formula & space group & case & theory & remark & result \\
\hline
La2InGa & P4/mmm & (110) surface, 5.4 Å film & HSE06 & doubtful & WF 2.9 eV \\
orthorhombic cobalt arsenic sulfide & Pmn2$_1$, No. 31 & phosphorus on the sulfur site, at the chemical potential limit most favorable to the defect & r2SCAN with HSE06 band edges & - & formation energy (E$_F$ = E$_g$/2) 0.06 eV \\
SrRh2GeP & I4mm & - & r²SCAN & - & ρ × λ (worst axis) 21.8 ×10⁻¹⁶ Ω m² \\
monoclinic In$_2$AlSb$_3$ & C2/m, No. 12 & - & GGA-PBEsol & - & volume per atom 25 A^3/atom \\
LuIr3Ga2 & P6/mmm & (21-31) surface & GGA-PBEsol & - & WF 4.6 eV \\
monoclinic ordered Ca$_3$Sb$_{1.5}$P$_{0.5}$ & P2$_1$/c, No. 14 & - & r2SCAN+rVV10 & - & B$_0$ 37 GPa \\
AlRh2O6 & P42/mnm & - & r²SCAN & - & electric field gradient V$_{zz}$ at Al 0.92 ×10²¹ V/m²; EFG asymmetry parameter η at the Al site 0.22; magnitude of C$_Q$(Al) 3.26 MHz; highest nuclear quadrupole resonance frequency of aluminum 0.969 MHz; electric field gradient V$_{zz}$ at Rh -9.88 ×10²¹ V/m²; EFG asymmetry parameter η at the Rh site 0.83 \\
F-43m CuCl(100) on I-42d ZnSiAs2(100), fit 3 & - & - & r2SCAN+rVV10 with HSE06 band edges & this method missed its lab check & valence band step from the substrate to the film -0.69 eV; conduction band step from the substrate to the film -0.02 eV \\
paramelaconite (Cu$_4$O$_3$) & - & - & GGA-PBEsol & - & B$_0$ 138 GPa \\
monoclinic Ca2ScRuO6 & C2/m & - & r²SCAN & - & volume per atom 12 A^3/atom \\
monoclinic ordered Sc$_{0.125}$Ga$_{0.875}$N & Cm, No. 8 & - & G0W0 with spin-orbit coupling & - & theoretical band gap 3.6 eV \\
trigonal Ba$_5$Ta$_4$O$_{15}$ & P$\bar{3}$m1, No. 164 & p-type carriers & r2SCAN + SOC & - & highest power factor normalised by the relaxation time at room temperature 9.5 ×10¹⁰ W/(m K² s); highest power factor normalised by the relaxation time at 600 K 17 ×10¹⁰ W/(m K² s); highest power factor normalised by the relaxation time at 900 K 20 ×10¹⁰ W/(m K² s) \\